1. BaPbSn2F8 in Imm2: HSE conventional cell volume (Z = 2) 453.0 Å³, volume per atom 18.88 Å³
2. Zn5Sr in P6/mmm, No. 191: r²SCAN volume of the unit cell (Z = 1) 109.1 Å³